Calculated properties

r2SCAN+rVV10 gives CuMn2InSe4 [I-42m] a bulk over shear modulus of 3.30, a longitudinal sound speed of 4.00 km/s, a transverse sound speed of 1.86 km/s, a mean sound speed of 2.10 km/s, a Debye temperature of 215 K and a minimum lattice thermal conductivity of 0.51 W/(m K).
r2SCAN meta-GGA predicts that La3Cu2Ga9 [Immm] has a colour CIELAB (L*) of 82, a colour CIELAB (a*) of 1, a colour CIELAB (b*) of 1 and a colour CIELAB (C*) of 1.
r2SCAN+rVV10 predicts that SbSiSe4 [P-1] has a volume of 28.4 Å³/atom.
r2SCAN meta-GGA gives Y4TeSe3 [P6_3/mmc] a root-mean-square Fermi velocity of 4.20 10⁵ m/s, a plasma frequency along a of 2.95 eV, a plasma frequency along b of 2.95 eV and a plasma frequency along c of 1.93 eV.
r2SCAN meta-GGA gives a neutral Cl vacancy in Cs2NaYCl6 [Fm-3m] (30-atom cell) a net spin moment of the cell of 1 μB and a largest spin moment on one atom of 0.224 μB.
r2SCAN meta-GGA predicts that LaNi2SbP [P4/nmm] has a colour CIELAB (L*) of 74, a colour CIELAB (a*) of 0.00, a colour CIELAB (b*) of 3 and a colour CIELAB (C*) of 3.
r2SCAN+rVV10 gives cubic Ir(100)/tetragonal Ba2HfS4(101) (remark: this method failed a lab check: work of separation) a work of separation of 2.39 J/m².
r2SCAN meta-GGA gives K3CePu2O9 [Cm] an electron density of states mass of 8.1 m_e, an effective density of conduction states at 300 K of 5.7e+20 per cm³, a distance to the next conduction band of its spin of 0.13 eV, a distance to the conduction bottom of the other spin of 0.60 eV, a hole mass of 6.2 m_e and a hole density of states mass of 8.4 m_e.
HSE06 hybrid DFT gives MgGeAs2 [I-42d] (temperature: 300) a lattice thermal conductivity along c at 300 K by the Boltzmann equation in HSE06 of 17.16 W/(m K).
r2SCAN meta-GGA gives Y17Zr6MoO36 [P1] a calculated band gap of 0.80 eV.
r2SCAN meta-GGA predicts that CaNiSi2 [R-3m] has a states at the Fermi level of 0.27 per eV per atom.
r2SCAN meta-GGA gives CrGeAl2 [I4/mmm] a volume of 15.0 Å³/atom.